Simulation summary

r²SCAN predicts that B19 MoRh (space group Pmma) has a mean ε2 over 800–2500 nm (interband only, no Drude term) of 33.

r2SCAN+U gives the lanthanum scandium vanadium oxide La2ScVO6 (space group P2_1/c) a La-projected mean phonon frequency of 127 1/cm, a Sc-projected mean phonon frequency of 307 1/cm, a V-projected mean phonon frequency of 303 1/cm and an O-projected mean phonon frequency of 385 1/cm.

r2SCAN+rVV10 predicts that the barium lanthanum gallium sulfide Ba2LaGaS5 (space group P-1) has a magnitude of the Ga quadrupole coupling constant of 17.5 MHz and a highest NQR transition frequency for Ga of 9.82 MHz.

r2SCAN+rVV10 gives Pd2VSe6 (space group C2/m) a principal component of the electric field gradient at the vanadium site of -5.55 ×10²¹ V/m², an asymmetry parameter η of the V EFG tensor of 0.03, a magnitude of the V quadrupole coupling constant of 6.98 MHz and a highest NQR transition frequency for V of 1.50 MHz.

r2SCAN+rVV10 shifted to the HSE06 gap gives Rb2PdCl4 (space group P4/mmm) an energy at which direct absorption first reaches 1 per micrometre of 4.52 eV, a calculated offset of the absorption onset above the band gap of 1.28 eV, an energy at which direct absorption first reaches 10 per micrometre of 4.87 eV, an optical absorption coefficient for vertical transitions at a wavelength of 589 nm of 0.00 per μm and a η_max of an ideal 0.5 μm thick solar cell (direct transitions only) of 0.1 %.

r²SCAN gives the hafnium copper silicide Hf3Cu4Si2 (space group P-62m) a real permittivity ε′ at 633 nm of 9.6 and an imaginary permittivity ε″ at 633 nm of 22.

PBEsol predicts that zinc metagermanate ilmenite (+3% biaxial strain parallel to (11-20)) (remark: doubtful: a label or description may not fit the structure that was computed) has a static dielectric constant of 14.3.

HSE06 predicts that Al5CuS8 thiospinel has a calculated minimum direct band gap of 2.50 eV.

r2SCAN+rVV10 predicts that Ba2TiSe4 (space group P21/m) has a 46 component of the elastic stiffness tensor in Voigt notation of -3.6 GPa.

r2SCAN+rVV10 shifted to the HSE06 gap predicts that Ba3Sn2Sb4 (space group C2/c) has a calculated offset of the absorption onset above the band gap of 0.45 eV, an energy at which direct absorption first reaches 10 per micrometre of 1.40 eV, an optical absorption coefficient for vertical transitions at a wavelength of 589 nm of 30 per μm and a η_max of an ideal 0.5 μm thick solar cell (direct transitions only) of 15.2 %.

r2SCAN+rVV10 gives Br5ClCs2Tc (space group I4mm) a formation enthalpy of -1.44 eV atom⁻¹.

r²SCAN predicts that the cesium mercury fluoride CsHgF5 (space group Imma) has a saturation magnetisation μ_0M_s of 0.015 T and a spin polarization at the Fermi level of 2 %.

r²SCAN gives CaLaAl2Si2 (space group P-3m1) a magnitude of the La quadrupole coupling constant of 25.1 MHz, a highest NQR transition frequency for La of 5.37 MHz, a principal component of the electric field gradient at the aluminum site of 0.09 ×10²¹ V/m², an asymmetry parameter η of the Al EFG tensor of 0.00, a magnitude of the Al quadrupole coupling constant of 0.310 MHz and a highest NQR transition frequency for Al of 0.093 MHz.

r2SCAN+U predicts that MnO6TeZn (space group P-31c) has a Zn root mean square displacement (1D RMSD) at 298 K of 0.085 Å, a Mn root mean square displacement (1D RMSD) at 298 K of 0.059 Å, a Te root mean square displacement (1D RMSD) at 298 K of 0.057 Å and an O root mean square displacement (1D RMSD) at 298 K of 0.073 Å.

r2SCAN with HSE06 band edges predicts that a Ga_Ir center in bismuth gallium iridium sulfide BiGaIr2S6 (space group P2_1/m) (at (0.46, 0.25, 0.35), Wyckoff 2e, for the growth condition that minimizes the defect's E_f) has an E_form at the VBM (q = 0) of 0.10 eV.

r2SCAN+rVV10 gives IO4PbW (space group C2/m) a volume of 21.0 Å³/atom.

r²SCAN gives the copper gold sulfide CuAuS4 (space group P2/c) a Cu root mean square displacement (1D RMSD) at 298 K of 0.115 Å, an Au root mean square displacement (1D RMSD) at 298 K of 0.086 Å and a S root mean square displacement (1D RMSD) at 298 K of 0.095 Å.

r2SCAN+U predicts that the strontium manganese hafnium oxide Sr2MnHfO6 (space group C2/m) (at 600 kelvin) has a median MFP of heat-carrying phonons of 1.3 nm, a median v_g (heat carriers) of 2.6 km/s and a thermal-conductivity-weighted median phonon lifetime of 0.60 ps.

r²SCAN predicts that the actinium magnesium tantalum nitride AcMg2TaN4 (space group Pmn2_1) has a splitting of the top two valence bands of 0.00 eV.

r²SCAN predicts that BaIr2B2 (space group I4/mmm) has a formation enthalpy of -0.61 eV atom⁻¹.

r2SCAN+rVV10 with HSE06 band edges gives a Ti (10-10) (P6_3/mmc) contact on AgAlTe2 (110) (I-42d) (remark: this method failed a lab check: a barrier's change between two metals on one substrate) an electron injection barrier of 0.93 eV and a hole injection barrier of 1.03 eV.

HSE06 + spin-orbit coupling gives n-type carriers in barium strontium magnesium antimonide BaSrMgSb2 (space group Cmc2_1) a Seebeck coefficient S at T = 900 K and doping concentration 1e+18 cm⁻³ of -494 uV/K, a Seebeck coefficient S at T = 900 K and doping concentration 1e+19 cm⁻³ of -322 uV/K and a Seebeck coefficient S at T = 900 K and doping concentration 1e+20 cm⁻³ of -146 uV/K.

r2SCAN+rVV10 predicts that Ge2SSe3 (space group Cm) has a specific isochoric heat capacity c_v at T = 298 K of 0.333 J/(g K).

r2SCAN shifted to the HSE06 gap gives yttrium thiophosphate (space group I4_1/acd) an ordinary index n_o at 589 nm (E ⊥ c) of 2.45 and a refractive index for 589 nm light polarised parallel to the c-axis of 2.50.

r²SCAN predicts that intermetallic Ag2AuSn2 (space group P-1) has a minimum Ag–Sn interatomic distance of 2.85 Å and a minimum Au–Sn interatomic distance of 2.85 Å.

r²SCAN gives intermetallic LaY6In (space group P4/mmm) an ε_2 at 3 eV excluding the intraband (Drude) term of 11 and an ε_2 at 5 eV excluding the intraband (Drude) term of 5.6.

r²SCAN gives Sc5TaIr6 (space group Immm) a reflectance at 450 nm of 42 %, a reflectance at 550 nm of 45 %, a reflectance at 633 nm of 55 % and a reflectance at 650 nm of 57 %.

r2SCAN+U predicts that the strontium lanthanum nickel oxide SrLa3Ni2O8 (space group Amm2) (remark: has imaginary modes) has a lowest phonon frequency ω_min (imaginary shown as negative) of -24 1/cm, an ω_max of 695 1/cm and a maximum longitudinal phonon frequency at the Gamma point of 689 1/cm.

r2SCANh gives the lead tungsten oxide Pb3W2O9 (space group C2) (remark: without LO-TO splitting) a highest optical phonon frequency at Γ of 922 1/cm.

HSE06 predicts that a (010)-oriented surface of BaGeSe4Zn (space group Ama2) (Se termination above GeSe2 (out of ZnGeSe2), Zn (out of ZnGeSe2), Se and 2 Ba, from the bulk band edges) has an E_vac − E_CBM of 5.44 eV.

r2SCAN + spin-orbit coupling gives mobile holes (h⁺) in stannous telluride (space group R3m) (remark: The undoped crystal's own electrons and holes change the coefficient by 10 μV/K or more up to 10¹⁸ per cm³ at 300 K, up to 10¹⁹ at 600 K and up to 10²⁰ at 900 K, and the second set's often at heavier doping and lower temperature too. Those values hang on the gap, and on giving electrons and holes the same relaxation time. r2SCAN usually makes a gap too narrow. HSE06 gives these bands a gap of 0.23 eV) a Seebeck coefficient S at T = 600 K and doping concentration 1e+20 cm⁻³ of 154 uV/K and a Seebeck coefficient S at T = 600 K and doping concentration 1e+21 cm⁻³ of 69 uV/K.

r2SCAN+rVV10 predicts that C14H12F2MnO6 (space group P2_1/c) has a formation enthalpy of -0.59 eV atom⁻¹.